compound & space group & method & remark & average distance from Ga to the nearest atom [Å] \\
\hline
Ga$_{2}$STe$_{2}$ & Cm, monoclinic & DFT (r2SCAN) & doubtful: two programs disagree under PBEsol & 2.229 \\